Calculated properties

Q: What does Stillinger-Weber (force field) give for ordered Cd0.25Hg0.25Zn0.5Se in I-4, #82?
A: The unit-cell volume is 403.5 Å³ and the number of atoms in the cell is 16.

Task: estimate the GFN1-xTB (tight binding) result for B3N2As in C222.
Answer: unit cell volume (Z = 4) 198.3 Å³

Q: What does PBE+D3(BJ) give for InB7P8 in Pmm2, #25?
A: The volume of the unit cell (16 atoms) is 263.0 Å³.

Q: What does DFT (r2SCAN) give for Ta2VB6 in R-3m, #166?
A: The unit cell volume (hexagonal axes, Z = 3) is 236.0 Å³ and the volume per atom is 8.742 Å³.